Simulation summary

Zn₃P₂(101) on an InP(111)A substrate, coincidence cell 4 / r2SCAN+rVV10 / work of separation per unit area: 1.30 J/m² / minimum atom–atom distance between film and substrate: 2.34 Å / interface dipole: 0.0261 eV
CrNbCN (space group C2/m) / DFT (PBEsol) / net magnetic moment μ: 0.1 Bohr magnetons per atom
ZrPdCuIn intermetallic (space group F4̄3m) / r2SCAN meta-GGA / bulk elastic modulus: 141 GPa
In₃GaAlSb₅ (indium gallium aluminum antimonide) (space group R3m), applied [0001]–[11̄00] shear of +3% / r2SCAN meta-GGA (remark: without LO-TO splitting) / top zone-centre optical mode: 313 cm-1
AuSiTe (space group Pnma) / r2SCAN+rVV10 / spectral width of the hyperbolic regime: 1.31 eV / absorptive part ε2 of the interband dielectric function averaged from 800 to 2500 nm: 8.0
Zr₀.₆₂₅Hf₀.₃₇₅O₂ (space group P2₁/c), chemically disordered alloy / r2SCAN meta-GGA / E_mix: 0.5 meV atom⁻¹ / regular solution parameter Ω: 0.006 eV per shared site / ρ: 7.38 g/cc / excess volume over the linear Vegard interpolation between end members: 0.0 %
Sc₂Mg₂PdPt₂Zn (space group P4̄m2) / r2SCAN meta-GGA / reflectance at 450 nm: 38 % / reflectance at 550 nm: 49 % / reflectance at 633 nm: 70 % / reflectance at 650 nm: 72 %
Sr2Mg2Au2Si3Ge (space group C2) / r2SCAN meta-GGA (remark: without LO-TO splitting) / top zone-centre optical mode: 401 cm-1
BaZnB2O5 (space group C2), holes / HSE06 with spin–orbit coupling / Seebeck coefficient α for a doping density of 1e+18/cm³ at 600 K: 793 μV K⁻¹ / Seebeck coefficient α for a doping density of 1e+19/cm³ at 600 K: 595 μV K⁻¹ / Seebeck coefficient α for a doping density of 1e+20/cm³ at 600 K: 397 μV K⁻¹ / Seebeck coefficient α for a doping density of 1e+21/cm³ at 600 K: 199 μV K⁻¹
orthorhombic SiS₂ / HSE06+D3 / lowest ω_opt(Γ) (< 0 if imaginary): 64.03 cm-1
ThPd (space group Pnma) / r2SCAN meta-GGA / ε′(633 nm): -8.3 / imaginary part of the dielectric function at 633 nm: 18
Zr₃AsTe₃ (space group P2₁/m) / HSE06 hybrid DFT / computed band gap in the presence of spin-orbit coupling: 0.00 eV
Bi₂O₂Te₀.₅Se₀.₅ (space group I4/mmm), chemically disordered alloy / HSE06 hybrid DFT (remark: The cell didn't keep the structure that is given, since the atoms of one kind of site moved 0.09 Å together, so its values are those of a distorted form) / computed bandgap energy: 0.8 eV
CdZrF₆ (cadmium zirconium fluoride) (space group Fm3̄m), conduction electrons / HSE06 with spin–orbit coupling / Seebeck coefficient α for a doping density of 1e+18/cm³ at 300 K: -444 μV K⁻¹ / Seebeck coefficient α for a doping density of 1e+19/cm³ at 300 K: -250 μV K⁻¹ / Seebeck coefficient α for a doping density of 1e+20/cm³ at 300 K: -88 μV K⁻¹ / Seebeck coefficient α for a doping density of 1e+21/cm³ at 300 K: -26 μV K⁻¹
YCoAl₄ intermetallic (space group Cmcm) / PET-OMat-S (machine-learned potential) / formation energy from the elements: -0.5 eV per atom
Mg₆CdZnO₈ (magnesium cadmium zinc oxide) (space group P4/mmm) / r2SCAN meta-GGA / ν of the strongest IR band: 304 cm-1 / intensity of the strongest IR band: 2543 km/mol / total IR intensity: 9883 km/mol / frequency of the highest polar LO mode: 708 cm-1
ZrSnS₃ (zirconium tin sulfide) (space group Pnma), conduction electrons / r2SCAN with spin–orbit coupling (remark: The undoped crystal's own electrons and holes change the coefficient by 10 μV/K or more up to 10¹⁸ per cm³ at 900 K, and the second set's often at heavier doping and lower temperature too. Those values hang on the gap, and on giving electrons and holes the same relaxation time. r2SCAN usually makes a gap too narrow. HSE06 gives these bands a gap of 1.52 eV) / Seebeck coefficient α for a doping density of 1e+18/cm³ at 600 K: -664 μV K⁻¹ / Seebeck coefficient α for a doping density of 1e+19/cm³ at 600 K: -466 μV K⁻¹ / Seebeck coefficient α for a doping density of 1e+20/cm³ at 600 K: -268 μV K⁻¹ / Seebeck coefficient α for a doping density of 1e+21/cm³ at 600 K: -87 μV K⁻¹
Tl₂HfI₂Cl₄ (space group C2/m) / HSE06 hybrid DFT / computed bandgap energy: 3.7 eV
CoPd₃ intermetallic (space group P4/mmm), under biaxial strain of +2% in the (001) plane, other dimensions fixed / CHGNet 0.3.0 (machine-learned potential) / lowest ω_opt(Γ) (< 0 if imaginary): 68.92 cm-1
La₄P₂Te (space group R3̄m) / r2SCAN+rVV10 / PDOS(EF) of lanthanum 5d orbitals per eV per atom of La: 0.65 / PDOS(EF) of lanthanum 4f orbitals per eV per atom of La: 0.066 / PDOS(EF) of phosphorus 3p orbitals per eV per atom of P: 0.051 / PDOS(EF) of tellurium 5s orbitals per eV per atom of Te: 0.001 / PDOS(EF) of tellurium 5p orbitals per eV per atom of Te: 0.060
Ta₃V₃Sb₂ (tantalum vanadium antimonide) (space group R32) / r2SCAN meta-GGA / average QTAIM atomic volume of Ta: 17.3 Å³ / average QTAIM atomic volume of V: 12.1 Å³ / average QTAIM atomic volume of Sb: 22.5 Å³
amorphous Al70Mg30 oxide / r2SCAN+rVV10 (remark: a learned potential made the glass; this method failed its lab check; its conductivities tend to be low) / κAF at 600 K: 1.84 W/m·K
Sr₃NiAu intermetallic (space group C2/m) / r2SCAN meta-GGA / occupation n_3d per Ni atom: 9.1 / normalized first moment of the occupied Ni 3d projected density of states about EF: -1.69 eV / occupation n_5d per Au atom: 9.9 / normalized first moment of the occupied Au 5d projected density of states about EF: -4.66 eV
V₂Ni₈Ge (vanadium nickel germanide) (space group C2/m) / r2SCAN meta-GGA / volume-normalised absorption cross-section of a small spherical particle in water over 400–700 nm: 10 μm²/μm³ / volume-normalised absorption cross-section of a small spherical particle in water over 700–1350 nm: 3.4 μm²/μm³
Nb₂W₃Mo₃ intermetallic (space group Immm) / r2SCAN meta-GGA / bulk elastic modulus: 263 GPa
RaMgSbH (space group P3m1), in the RaMgAsH lattice / HSE06 hybrid DFT / computed smallest valence-to-conduction band gap at the same k-point: 2.979 eV / harmonic mean of the directional hole effective masses: 0.376 m_e
In₃(BF₄)₂ (space group R3̄m) / r2SCAN meta-GGA / formation energy from the elements: -2.5 eV per atom
Hf₀.₉Zr₀.₁S₃ (space group P2₁/m), chemically disordered alloy / HSE06 hybrid DFT / computed band gap in the presence of spin-orbit coupling: 1.96 eV / computed min. direct gap: 2.02 eV / computed bowing parameter b of the energy gap: 0.06 eV
W₇MoSe₁₆ (tungsten molybdenum selenide) (space group P6̄m2) / r2SCAN and r2SCAN+rVV10 / max. EO coefficient rij: 0.03 pm/V / maximum electro-optic figure of merit n³r: 1.90 pm/V / maximum n³r/ε with ε along the applied field: 0.13 pm/V
Ca3NiCu2 (space group Pnma) / r2SCAN meta-GGA / nickel electric field gradient (Vzz): 1.78 ×10²¹ V/m² / Ni-site field-gradient asymmetry parameter: 0.20 / Ni quadrupolar coupling constant CQ (absolute value): 6.96 MHz / highest nuclear quadrupole resonance frequency of nickel: 3.50 MHz
manaksite (KNaMnSi₄O₁₀) / r2SCAN+U / elastic stiffness C24: 11.9 GPa / elastic stiffness C25: 6.6 GPa / elastic stiffness C26: -4.1 GPa / elastic stiffness C34: 3.2 GPa / elastic stiffness C35: 13.8 GPa / elastic stiffness C36: -6.4 GPa
KMg2ScS4 (space group P-3m1) / r2SCAN meta-GGA / net magnetic moment μ: 0.0 Bohr magnetons per atom